First-principles data

Q: What does DFT-r2SCAN give for CaNiIn4 (No. 51)?
A: The density of states at the Fermi level is 0.37 per eV per atom.

Task: estimate the DFT-r2SCAN result for LaScAu4In2 (No. 166).
Answer: density of states at the Fermi level 0.49 per eV per atom

Q: What does DFT-r2SCAN give for BaCaMgGa (No. 216)?
A: The density of states at the Fermi level is 0.78 per eV per atom.

Task: estimate the DFT-r2SCAN result for TiIr4Al3 (I4/mmm).
Answer: density of states at the Fermi level 0.30 per eV per atom

Task: estimate the DFT-r2SCAN result for Y2NiIr3P4 (P-4m2).
Answer: density of states at the Fermi level 0.42 per eV per atom

Task: estimate the DFT-r2SCAN result for Pt2Ag2B (P4/mbm).
Answer: density of states at the Fermi level 0.13 per eV per atom

Q: What does r2SCAN+U give for AgCo(SO4)2 (C2/m)?
A: The density of states at the Fermi level is 0.091 per eV per atom.

Q: What does DFT-r2SCAN give for LiAcPt2Ge2 (P-3m1)?
A: The density of states at the Fermi level is 0.55 per eV per atom.

Task: estimate the r2SCAN+rVV10 result for Hg2CdTeSe2 (Cmc21).
Answer: density of states at the Fermi level 0.002 per eV per atom

Task: estimate the DFT-r2SCAN result for Ca2FeAlPO3 (No. 129).
Answer: density of states at the Fermi level 0.014 per eV per atom

Task: estimate the DFT-r2SCAN result for RhIr2Te6 (No. 12).
Answer: density of states at the Fermi level 0.21 per eV per atom

Q: What does DFT-r2SCAN give for YPdPt4Al2 (I4/mmm)?
A: The density of states at the Fermi level is 0.20 per eV per atom.

Task: estimate the DFT-r2SCAN result for Mn4ZnInC2 (No. 187).
Answer: density of states at the Fermi level 0.28 per eV per atom

Task: estimate the DFT-r2SCAN result for Pd2Pt8Ge (No. 12).
Answer: density of states at the Fermi level 1.05 per eV per atom

Q: What does DFT-r2SCAN give for Pd6ZnAl3 (No. 11)?
A: The density of states at the Fermi level is 0.30 per eV per atom.

Task: estimate the DFT-r2SCAN result for La2Ge2Si (C2/m).
Answer: density of states at the Fermi level 0.45 per eV per atom

Task: estimate the DFT-r2SCAN result for NdAgAs2 (Pnma).
Answer: density of states at the Fermi level 0.12 per eV per atom

Task: estimate the DFT-r2SCAN result for TiIrGe (No. 190).
Answer: density of states at the Fermi level 0.42 per eV per atom

Task: estimate the DFT-r2SCAN result for Pd7B3 (No. 186).
Answer: density of states at the Fermi level 0.35 per eV per atom

Q: What does r2SCAN+rVV10 give for Pt2GeBi3 (No. 6)?
A: The density of states at the Fermi level is 0.29 per eV per atom.

Q: What does DFT-r2SCAN give for NiPtSb4 (No. 10)?
A: The density of states at the Fermi level is 0.33 per eV per atom.

Q: What does DFT-r2SCAN give for Sc3TiIr4 (No. 123)?
A: The density of states at the Fermi level is 0.41 per eV per atom.

Q: What does DFT-r2SCAN give for Cu4In (No. 74)?
A: The density of states at the Fermi level is 0.30 per eV per atom.

Task: estimate the DFT-r2SCAN result for La2CuAu3Si4 (No. 115).
Answer: density of states at the Fermi level 0.35 per eV per atom

Task: estimate the DFT-r2SCAN result for MgHf2Pd3 (No. 164).
Answer: density of states at the Fermi level 0.59 per eV per atom

Task: estimate the DFT-r2SCAN result for TiMnRh6 (P4/mmm).
Answer: density of states at the Fermi level 0.86 per eV per atom

Task: estimate the DFT-r2SCAN result for MgZr2Rh2 (P4/mbm).
Answer: density of states at the Fermi level 0.82 per eV per atom

Task: estimate the DFT-r2SCAN result for CaCo2Si2 (No. 139).
Answer: density of states at the Fermi level 0.32 per eV per atom

Q: What does DFT-r2SCAN give for LaNiIr2 (No. 166)?
A: The density of states at the Fermi level is 0.65 per eV per atom.

Q: What does DFT-r2SCAN give for La2MgAg3 (No. 164)?
A: The density of states at the Fermi level is 0.76 per eV per atom.

Task: estimate the r2SCAN+U result for BaSrCu3CmO7 (No. 25).
Answer: density of states at the Fermi level 0.20 per eV per atom

Q: What does DFT-r2SCAN give for Sc4MgPtCu2 (R-3m)?
A: The density of states at the Fermi level is 0.67 per eV per atom.